HSE run on BaCoTeO₆ (#5) finished: high-frequency dielectric constant ε∞ = 4.13, index of refraction (n) = 2.03, birefringence δ = 0.351, sub-bandgap reflectance = 0.116, electronic part of the polarisability (αel) = 15.8 Å³ per formula unit
r2SCAN+SOC run on RaTe₂ (#15) finished: spin splitting of the valence band = 0.00 meV, spin-splitting parameter α of the valence band = 0.00 eV Å, conduction-band spin splitting = 0.00 meV, SOC-induced spin-splitting parameter α (conduction band) = 0.00 eV Å
r²SCAN run on SbO(PO₄) (#15) finished: Sb 5s electron count per atom (filled states) = 0.7, mean energy of the filled antimony 5s states measured from the valence band edge = -8.99 eV, Sb 5p electron count per atom (filled states) = 1.1, mean energy of the filled antimony 5p states measured from the valence band edge = -5.72 eV, P 3p electron count per atom (filled states) = 1.1, mean energy of the filled phosphorus 3p states measured from the valence band edge = -5.26 eV
r²SCAN run on LiCrUS4 (Imma) finished: average volume per atom = 21.6 Å3/atom
dielectric-dependent PBE0 run on Hf₂In₂O₇/gallium nitride heterojunction (remark: a learned potential made the glass) finished: calculated energy gap of the insulator = 4.247 eV
r2SCAN+rVV10 shifted to the HSE06 gap run on NaCaSb (#189) finished: long-wavelength refractive index = 2.91, high-frequency dielectric constant ε∞ = 8.50, RI at 589 nm = 3.79, static electronic birefringence = 0.009, Δn(589 nm) = 0.401, absorption threshold for vertical transitions at α = 1 μm⁻¹ = 2.07 eV
GW (G0W0 from r2SCAN) run on Cu₂ZnSiS₄ (copper zinc silicon sulfide) (#31) finished: calculated minimum direct band gap = 2.276 eV; vs expt.: smallest direct gap 3.32 eV (wurtz-stannite, 300 K)
r2SCAN+U run on CrV3O8 (Cm) finished: enthalpy of formation = -2.39 eV atom⁻¹